| Formula | Symmetry | Method | Result |
|---|---|---|---|
| KZnF3 | P63/mmc | r²SCAN | mean surface energy of the equilibrium shape 0.61 J/m²; share of the equilibrium shape on its main form of face 49 %; flatness of the equilibrium shape 1; elongation of the equilibrium shape 1.7; sphericity of the equilibrium shape 0.90; formation energy of a 5 nm particle -2.745 eV per atom |
| Ta2Te3 | C2/m | LDA | mean surface energy of the equilibrium shape 0.27 J/m²; share of the equilibrium shape on its main form of face 81 %; flatness of the equilibrium shape 7.26; elongation of the equilibrium shape 1.17; sphericity of the equilibrium shape 0.49; formation energy of a 5 nm particle -0.262 eV per atom |
| InHf9TaO21 | P-1 | r²SCAN | mean surface energy of the equilibrium shape 0.48 J/m²; share of the equilibrium shape on its main form of face 74 %; flatness of the equilibrium shape 5.94; elongation of the equilibrium shape 1.03; sphericity of the equilibrium shape 0.55; formation energy of a 5 nm particle -3.480 eV per atom |
| Ti3Te7 | Pmmn, orthorhombic | r2SCAN+D4 | mean surface energy of the equilibrium shape 0.27 J/m²; share of the equilibrium shape on its main form of face 33 %; flatness of the equilibrium shape 1.42; elongation of the equilibrium shape 2.28; sphericity of the equilibrium shape 0.81; formation energy of a 5 nm particle -0.629 eV per atom |
| Li14MnN5 | Cmmm, orthorhombic | r²SCAN | mean surface energy of the equilibrium shape 0.65 J/m²; share of the equilibrium shape on its main form of face 46 %; flatness of the equilibrium shape 1.06; elongation of the equilibrium shape 2.19; formation energy of a 5 nm particle -0.376 eV per atom |
| TlTa6W2Si8N20 | P-6m2, hexagonal | GGA-PBEsol | mean surface energy of the equilibrium shape 0.32 J/m²; share of the equilibrium shape on its main form of face 92 %; flatness of the equilibrium shape 19.88; elongation of the equilibrium shape 1; sphericity of the equilibrium shape 0.30 |
| Ni3Ir2Cu2Pb | P4/nmm | r²SCAN | mean surface energy of the equilibrium shape 0.71 J/m²; share of the equilibrium shape on its main form of face 73 %; elongation of the equilibrium shape 1 |
| GaHf3N4 | Pm-3m, cubic | r2SCAN+rVV10 | mean surface energy of the equilibrium shape 1.09 J/m²; share of the equilibrium shape on its main form of face 99 %; flatness of the equilibrium shape 1; elongation of the equilibrium shape 1; sphericity of the equilibrium shape 0.91; formation energy of a 5 nm particle -1.356 eV per atom |